Simulation summary

CsCo2S2(100) surface (I4/mmm), 3.7 Å thick film by PBEsol+DMFT => γ 88.00 mJ/(mol K²)
Zr3PdNi3P4 (Pm) by PBEsol+DMFT => γ 6.81 mJ/(mol K²)
Pt2NiCu4 (C2/m) by PBEsol+DMFT => γ 13.006 mJ/(mol K²)
Ru2CoNi(11-20) surface (R-3m), 3.9 Å thick film by PBEsol+DMFT => γ 42.00 mJ/(mol K²)
Zr4Co3NiSi4 (I-42m), biaxial ε∥ = +1%, (001) plane by PBEsol+DMFT => γ 69.22 mJ/(mol K²)
Cd2HfAlPd4 (P4/mmm), 1 + 1 superlattice by PBEsol+DMFT => γ 8.640 mJ/(mol K²)
CaNiPN(100) surface (P4/nmm), 9.0 Å thick film by PBEsol+DMFT => γ 2.928 mJ/(mol K²)
SrCr2C2 (I4/mmm), biaxial ε∥ = -1%, (001) plane by PBEsol+DMFT => γ 20.880 mJ/(mol K²)